When Al4CuPt2 (R-3m) is calculated with MACE-MPA-0 (machine-learned potential), the volume of the conventional unit cell (hexagonal axes, 21 atoms) is 320.4 Å³. When D022 Al3Nb is calculated with LDA, the volume of the conventional unit cell (8 atoms) is 122.9 Å³. We ran r2SCAN on AlCa2Ir2Zn3 (Cm) and found that its volume of the conventional unit cell is 309.3 Å³ and its number of atoms in the cell is 16. We ran r2SCAN on Cr2SiB2 (Cmmm) and found that its volume of the conventional unit cell (Z = 2) is 87.50 Å³. When V3ZnN2 (P63/mmc) is calculated with SevenNet-0 (machine-learned potential), the volume of the conventional unit cell is 129.1 Å³ and the number of atoms in the cell is 12. We ran PBE on Cu2Mg (Fd-3m) and found that its volume of the conventional unit cell is 348.0 Å³ and its number of formula units Z is 8. When HgSe (Cmc21) is calculated with vdW-DF2, the volume of the conventional unit cell is 273.8 Å³ and the number of atoms in the cell is 8. When Mn2NTi3 (R32) is calculated with r2SCAN, the volume of the conventional unit cell (hexagonal axes, 72 atoms) is 956.9 Å³. We ran r²SCAN+D4 on GeSb4Se4 (P-3m1) and found that its volume of the conventional unit cell is 247.6 Å³ and its number of formula units Z is 1. When KHF2 (Pnnm) is calculated with r2SCAN, the volume of the conventional unit cell (8 atoms) is 128.6 Å³. We ran vdW-DF-cx on BaV2O5(SeO3) (Pnma) and found that its volume of the conventional unit cell is 667.2 Å³ and its number of formula units Z is 4. We ran r2SCAN on NiW8 (I4/mmm) and found that its volume of the conventional unit cell is 278.6 Å³, its number of formula units Z is 2 and its volume per atom is 15.48 Å³.